| Compound | Space group | Theory | Result |
|---|---|---|---|
| Zr2Ga2Al | P4/mbm | r²SCAN | real relative permittivity (n² − k²) at 633 nm 6.5; dielectric loss factor ε″ at 633 nm wavelength 22 |
| Sr3Ni | Cmcm | r2SCAN+rVV10 | Sr 4d PDOS at EF (states/eV/Sr atom) 0.46; Ni 3d PDOS at EF (states/eV/Ni atom) 0.21 |